Calculated properties

Formula & Symmetry & Functional & Result \\
\hline
manganese nitride Mn$_{2}$N & P6$_{3}$/mmc, no. 194 & HISS & unit cell volume (Z = 2) 51.55 Å³ \\
titanium germanide Ti$_{3}$Ge & Pm-3m, no. 221 & r²SCAN & volume of the unit cell (Z = 1) 63.83 Å³; volume per atom 15.96 Å³ \\
Nb2Mo2O11 & Cm & r²SCAN & volume of the conventional unit cell 423.0 Å³; number of formula units Z 2 \\
cesium bismuth fluoride CsBi$_{2}$F$_{7}$ & Cmmm, no. 65 & r²SCAN & cell volume V 392.9 Å³; number of formula units Z 2 \\